Simulation summary

V3B2/CdSe(000-1) Schottky contact
functional: r2SCAN with HSE06 band edges
remark: this method failed its lab check
n-type Schottky barrier height: -0.09 eV
p-type Schottky barrier height: 1.51 eV

film of VRh3(100) on tetragonal ZrO2(001)
functional: r2SCAN+rVV10 with HSE06 band edges
remark: this method failed a lab check: a barrier's change between two metals on one substrate
n-type Schottky barrier height: 1.70 eV
p-type Schottky barrier height: 3.99 eV